Computed values

Compound & Space group & Method & Result \\
\hline
In4Sb3Se & I-42m, no. 121 & r2SCAN+rVV10 & unit cell volume 551.4 Å³; number of formula units Z 2 \\
MgRuIn & Pmmm, no. 47 & PET-OMat-S (machine-learned potential) & cell volume V (3 atoms) 62.88 Å³; volume per atom 20.96 Å³ \\
Ra2CoF6 & I4/mmm, no. 139 & r2SCAN+U & unit cell volume 288.5 Å³; number of atoms in the cell 18 \\
LaYBi & Fmmm, no. 69 & r²SCAN & conventional cell volume 744.7 Å³; number of atoms in the cell 24 \\
W3Ag & Cmmm, no. 65 & GGA-PBEsol & cell volume (8 atoms) 127.3 Å³ \\
Ni3OsAs4Se4 & P1, no. 1 & OFR2 & unit cell volume (Z = 1) 199.9 Å³; volume per atom 16.66 Å³ \\
ScIn3C3 & P6_3/mmc, no. 194 & GGA-PBE & cell volume 220.7 Å³; number of atoms in the cell 14 \\
NaAlGe & P4/nmm, no. 129 & revPBE & unit-cell volume 134.2 Å³; number of formula units Z 2 \\
TiNiSi & P4/nmm, no. 129 & GGA-PBEsol & volume of the unit cell 78.25 Å³; number of atoms in the cell 6; volume per atom 13.04 Å³ \\
InTe & C2/m & PBE+D3(BJ) & volume of the unit cell (Z = 4) 244.2 Å³; volume per atom 30.53 Å³ \\
Tl4Nb4O13 & Pmma, no. 51 & r²SCAN & unit-cell volume (42 atoms) 599.3 Å³ \\
ScLiSSe & R3m, no. 160 & GAM & unit cell volume (hexagonal axes) 264.7 Å³; number of atoms in the cell 12 \\
bixbyite indium oxide & Ia-3, no. 206 & SevenNet-l3i5 (machine-learned potential) & cell volume 1093 Å³; number of atoms in the cell 80 \\
Fe3Co3Pt2 & Pmmm, no. 47 & EAM (force field) & cell volume V (8 atoms) 94.96 Å³ \\
Ti (titanium) & Im-3m, no. 229 & r²SCAN & volume of the unit cell (2 atoms) 34.43 Å³ \\
Lu2Te4O11 & C2/c, no. 15 & r²SCAN & unit cell volume 960.8 Å³; number of atoms in the cell 68 \\
PaSiSe & Pnma, no. 62 & r²SCAN & conventional cell volume (12 atoms) 268.4 Å³ \\
post-perovskite CaRhO3 & - & r²SCAN & conventional cell volume 223.0 Å³; number of formula units Z 4 \\
Si39C41 & Pm, no. 6 & HSE06 & unit-cell volume (Z = 1) 812.8 Å³ \\
vacancy-ordered double perovskite cesium tellurium chloride & Fm-3m, no. 225 & GGA-PBEsol & unit cell volume 1134 Å³; number of formula units Z 4 \\
CaSnSeO6 & P312, no. 149 & SevenNet-0 (machine-learned potential) & unit cell volume (9 atoms) 118.7 Å³ \\
Tl2Li2SeTe & P4mm, no. 99 & vdW-DF3-opt1 & unit cell volume 152.5 Å³; number of formula units Z 1 \\
KCl5 & Cm & rev-vdW-DF2 & volume of the conventional unit cell (12 atoms) 358.1 Å³ \\
GaAl3N2Sb2 & P3m1, no. 156 & HSE06 & unit cell volume (8 atoms) 142.8 Å³ \\